First-principles data

Crystal	Symmetry	Theory	Energy offset between the first and second valence bands [eV]
orthorhombic Ca3BrCl5	Cmmm	r2SCAN+rVV10	0.05